Simulation summary

Formula; Symmetry; Method; Unit cell volume [Å³]; Number of formula units Z
Co2SiGe; P21; r²SCAN; 90.02; 2